{"formula": "CmPt₂", "sg": "Fd3̄m", "xc": "r²SCAN", "energy of formation including the spin-orbit interaction [eV atom⁻¹]": -1.101, "DOS(EF) (with SOC) [per eV per atom]": 0.35}